DFT results

compound; symmetry; functional; result
D022-Al3Mg; -; AM05; "cell volume 139.3 Å³; number of formula units Z 2"
tetragonal Cd2MgTe4Zn; I-4; DFT-PBE; volume of the conventional unit cell (16 atoms) 551.1 Å³
trigonal AlMnSi2Y; P-3m1; DFT-r2SCAN; "cell volume 199.6 Å³; number of formula units Z 2; volume per atom 19.96 Å³"
tetragonal CGeSi2; P-4m2; PET-OMAD-S (machine-learned potential); "unit-cell volume (4 atoms) 59.88 Å³; volume per atom 14.97 Å³"